First-principles data

CuGeLiSe3 (space group P1, triclinic) by BEEF-vdW => theoretical band gap 0.4 eV